Simulation summary

When a (0001) slab of Ba3Pd2 [P6_3/mmc] is calculated with RPBE (remark: relaxed again to a volume 9% larger than its try's), the RPBE adsorption energy of Cl is -2.53 eV.